Simulation summary

Task: estimate the r²SCAN with HSE06 band edges result for As on P's site in Cd2GeP4 (Pnma) (site 4c at 0.1 0.25 0.96, in the growth that favours it most).
Answer: formation energy with the Fermi level at midgap -0.01 eV

Q: What does r²SCAN with HSE06 band edges give for Va_Er in CuErS2 (Pnma) (growth conditions giving the lowest defect formation energy)?
A: The formation energy with the Fermi level at midgap is 0.94 eV.

Q: What does r²SCAN+rVV10 with HSE06 band edges give for Sn_Sb in RbS2Sb (P-1) (2i site, fractional coordinates 0.28, 0.99, 0.59, growth regime where this defect forms most readily)?
A: The formation energy with the Fermi level at midgap is 0.39 eV.

Q: What does r²SCAN with HSE06 band edges give for Cu_i in Cu2HfSe3 (C2/m) (growth conditions giving the lowest defect formation energy)?
A: The formation energy with the Fermi level at midgap is 0.56 eV.

Task: estimate the r²SCAN with HSE06 band edges result for Mg_Al in chalcopyrite silver aluminum sulfide (I-42d) (growth conditions giving the lowest defect formation energy).
Answer: formation energy with the Fermi level at midgap 0.11 eV

Q: What does r²SCAN with HSE06 band edges give for Va_Sb in lapieite (CuNiS3Sb) (growth conditions giving the lowest defect formation energy)?
A: The formation energy with the Fermi level at midgap is 1.89 eV.

Q: What does r²SCAN with HSE06 band edges give for Va_Al in Al5C3N (P6_3mc) (growth environment in which the defect forms most readily, lattice site 2b (1/3, 2/3, 0.89)) (remark: further charges may be stable)?
A: The formation energy with the Fermi level at midgap is 2.61 eV.

Q: What does r²SCAN with HSE06 band edges give for P_In in ordered In0.75Al0.25P (P-43m) (growth conditions giving the lowest defect formation energy)?
A: The formation energy with the Fermi level at midgap is 1.78 eV.

Task: estimate the r²SCAN with HSE06 band edges result for As on S's site in Au3SbS3 (R3c) (in the growth that favours it most).
Answer: formation energy with the Fermi level at midgap 0.83 eV

Task: estimate the r²SCAN with HSE06 band edges result for F_O in La2O5Pd2 (P4_2/m) (2e site, x = 0, y = 0, z = 0.25, in the growth limit that most favours the defect) (remark: further charges may be stable).
Answer: formation energy with the Fermi level at midgap 0.57 eV

Q: What does r²SCAN+rVV10 with HSE06 band edges give for F_O in chromium trioxide (Ama2) (4b site (0.25, 0.28, 0.13), in equilibrium with the compound's decomposition products)?
A: The formation energy with the Fermi level at midgap is 0.61 eV.

Task: estimate the r²SCAN with HSE06 band edges result for C_P in ordered GaSb0.5P0.5 (I-42d) (growth conditions giving the lowest defect formation energy).
Answer: formation energy with the Fermi level at midgap 1.25 eV

Task: estimate the r²SCAN with HSE06 band edges result for Cl_O in BeSeO3·H2O (P2_12_12_1) (Wyckoff position 4a at (0.23, 0.42, 0.14), chemical potentials most favourable to the defect).
Answer: formation energy with the Fermi level at midgap 2.68 eV

Task: estimate the r²SCAN+rVV10 with HSE06 band edges result for As_Se in aluminum selenide (Cc) (Wyckoff position 4a at (0.16, 0.08, 0.38), chemical potentials most favourable to the defect).
Answer: formation energy with the Fermi level at midgap 0.65 eV

Q: What does r²SCAN+rVV10 with HSE06 band edges give for Fe_Sn in ordered ZnSnAs1.5P0.5 (C2) (growth conditions giving the lowest defect formation energy)?
A: The formation energy with the Fermi level at midgap is 1.60 eV.

Q: What does r²SCAN with HSE06 band edges give for Sr_Ag in ordered AgCd0.5Zn1.5GaS4 (P1) (Wyckoff position 1a at (0.49, 0.32, 0.52), chemical potentials most favourable to the defect)?
A: The formation energy with the Fermi level at midgap is 1.33 eV.